DFT results

r2SCAN meta-GGA predicts that Ca$_4$GaGe (space group P4/mmm, No. 123) has a largest atom-resolved magnetic moment of 0.32 μB, a magnetic polarization J of 0.06 T, a Fermi-level spin polarization magnitude of 64 % and an energetic preference for ferromagnetism over the lowest-lying alternative ordering of 9 meV per magnetic atom.